Calculated properties

melt-quenched amorphous Mo72Ti16Y12 was studied in DFT (r2SCAN) (remark: a learned potential made the glass; some cells are partly ordered), where its vibrational entropy at 300 K equals 4.20 k_B per atom and its zero-point energy equals 29.5 meV/atom.
Within r2SCAN+rVV10, glassy Sb24S28Te26Se22 (remark: a learned potential made the glass) is found to have a vibrational entropy at 300 K of 5.20 k_B per atom and a zero-point energy of 24.9 meV/atom.
glassy 66SnO2–20SiO2–14MgO (mol%) was studied in r2SCAN+rVV10 (remark: a learned potential made the glass), where its vibrational entropy at 300 K equals 2.18 k_B per atom and its zero-point energy equals 76.6 meV/atom.
Within r2SCAN+rVV10, glassy 87.6SiO2–12.4P2O5 (mol%) (remark: a learned potential made the glass) is found to have a vibrational entropy at 300 K of 1.72 k_B per atom and a zero-point energy of 106 meV/atom.
glassy 35ZrO2–65TeO2 (mol%) was studied in r2SCAN+rVV10 (remark: a learned potential made the glass), where its vibrational entropy at 300 K equals 2.69 k_B per atom and its zero-point energy equals 63.9 meV/atom.
Within r2SCAN+rVV10, glassy As29Se53Te18 (remark: a learned potential made the glass) is found to have a vibrational entropy at 300 K of 5.33 k_B per atom and a zero-point energy of 23.8 meV/atom.
Within r2SCAN+rVV10, amorphous Zn45In34Sn21 oxide (remark: a learned potential made the glass) is found to have a vibrational entropy at 300 K of 2.68 k_B per atom and a zero-point energy of 60.9 meV/atom.
Within r2SCAN+rVV10, amorphous Si12Te88 (remark: a learned potential made the glass) is found to have a vibrational entropy at 300 K of 5.83 k_B per atom and a zero-point energy of 21.1 meV/atom.